Computed values

compound  symmetry  case  method  remark  result
C20H12CuN2O4  C2/c  -  r2SCAN+rVV10  -  atomic volume 9.8 Å³/atom
CaCoSi2(010) slab  Cmcm  spin-restricted  r2SCAN  -  work function φ 2.65 eV
Pt9Sn2Sb  P4/mmm  Al_Pt center (site 2 of 4), site fraction 1/18  r2SCAN  -  substitution energy -0.82 eV
NbNiAs  Pnma  n-type conduction  r2SCAN + spin-orbit coupling  The undoped crystal's own electrons and holes change the coefficient by 10 μV/K or more up to 10²¹ per cm³ at 300 K, up to 10²¹ at 600 K and up to 10²¹ at 900 K, and the second set's often at heavier doping and lower temperature too. Those values, of which some even have their sign reversed, hang on the overlap, and on giving electrons and holes the same relaxation time. r2SCAN can close a real gap. HSE06 gives these bands no gap  (S²σ/τ)_max at T = 300 K 16 ×10¹⁰ W/(m K² s); (S²σ/τ)_max at T = 600 K 19 ×10¹⁰ W/(m K² s); (S²σ/τ)_max at T = 900 K 11 ×10¹⁰ W/(m K² s)
Cs2Cd3SiAs4  C222  -  r2SCAN+rVV10  -  effective mass of electrons 0.22 m₀
Tl2Ni(CN)4  P21/c  -  HSE06  -  theoretical band gap Eg 3.34 eV
ZnMn2Se4(100) slab  Fd-3m  top layer 2 Se, then 2 Mn  r2SCAN  -  work function φ 5.47 eV
K3ScV2O8  P-3m1  n-type conduction  r2SCAN + spin-orbit coupling  -  thermopower at 900 K for a doping level of 1e+18 cm⁻³ -761 uV/K; thermopower at 900 K for a doping level of 1e+19 cm⁻³ -562 uV/K; thermopower at 900 K for a doping level of 1e+20 cm⁻³ -365 uV/K; thermopower at 900 K for a doping level of 1e+21 cm⁻³ -175 uV/K
wolframite-type scandium tantalate  -  -  evGW@r2SCAN  -  median optical transition energy 10.80 eV
SrMg3Si2  C2/m  -  r2SCAN  -  atomic volume 22.8 Å³/atom
CrNiRhIr  Pmm2  -  r2SCAN  -  Cr 3d contribution to N(EF) in states per eV per Cr atom 0.91; Ni 3d contribution to N(EF) in states per eV per Ni atom 1.10; Rh 4d contribution to N(EF) in states per eV per Rh atom 0.82; Ir 5d contribution to N(EF) in states per eV per Ir atom 0.65
Ag2SiSe3  P21/c  -  r2SCAN + spin-orbit coupling  The undoped crystal's own electrons and holes change the coefficient by 10 μV/K or more up to 10¹⁸ per cm³ at 900 K, and the second set's often at heavier doping and lower temperature too. Those values hang on the gap, and on giving electrons and holes the same relaxation time. r2SCAN usually makes a gap too narrow. HSE06 gives these bands a gap of 1.68 eV  Seebeck coefficient at zero doping and T = 900 K -552 uV/K
ZnZr3N  Pmmm  -  GAM  -  atomic volume 18.1 Å³/atom
Rb2AgPS4  P-1  -  r2SCAN+rVV10  -  rms vibrational amplitude of rubidium along a single axis at T = 0 K 0.057 angstrom; rms vibrational amplitude of silver along a single axis at T = 0 K 0.055 angstrom; rms vibrational amplitude of phosphorus along a single axis at T = 0 K 0.050 angstrom; rms vibrational amplitude of sulfur along a single axis at T = 0 K 0.060 angstrom
Ag4SbTe  P4/mmm  -  r2SCAN  -  mean Bader effective charge QB of Ag 0.10 e; mean Bader effective charge QB of Sb -0.02 e; mean Bader effective charge QB of Te -0.39 e
CaMgS2  P4/mmm  -  PBEsol  -  K0 68 GPa
ErNbSi  P4/nmm  -  PET-OMat-S (machine-learned potential)  -  lowest zone-centre optic mode frequency (negative when imaginary) 91.13 cm^-1
MgSc2SiO6  R-3  -  MACE-MPA-0 (machine-learned potential)  -  K0 142 GPa
GaTiSbO6  P42nm  -  r2SCAN  -  highest linear electro-optical (Pockels) coefficient 1.87 pm/V; max. electro-optic FOM (n³r) 23.2 pm/V; maximum n³r/ε with ε along the applied field 1.09 pm/V
Ca2IrCdN  P4/mmm  -  r2SCAN  -  intraband plasma frequency 4.11 eV; √⟨v_F²⟩ 7.35 ×10⁵ m/s; ρ0 × λ 21.8 ×10⁻¹⁶ Ω m²; minimum plasma frequency 3.94 eV; Drude plasma energy (maximum over directions) 4.19 eV; best-axis ρλ 21.3 ×10⁻¹⁶ Ω m²
SrRuGe3(100) slab  I4mm  13.3 Å slab  HISS  -  work function φ 3.85 eV
GeSi11  P31m  Al_Si center (site 5 of 5), site fraction 1/66  r2SCAN  -  unit cell dimension a 6.663 angstrom; lattice constant c 6.373 angstrom; mean dopant-site bond length (CN = 4) 2.428 angstrom; relative change in volume per atom 0.295 %
YFeRuB2  I-4m2  -  r2SCAN  -  L* 74; color coordinate a* -2; CIELAB b* (+ yellow, − blue) 0.00; CIE 1976 a,b chroma 2
Sc2WC2  C2/c  -  Eliashberg theory (on r2SCAN's linear response, with PBEsol's spin-orbit correction)  -  γ (r2SCAN, with SOC correction if any) 5.91 mJ/(mol K²); anisotropic Migdal–Eliashberg critical temperature Tc (r²SCAN, SOC-corrected where applicable) 0.1 K; total EPC strength 0.33; superconducting Tc within the isotropic approximation to Eliashberg theory 0.0 K; electron–phonon coupling constant times mean square phonon energy (r2SCAN, including any spin–orbit correction) 738 meV²; logarithmic average phonon frequency ω_log in r2SCAN, including any spin-orbit correction 34.4 meV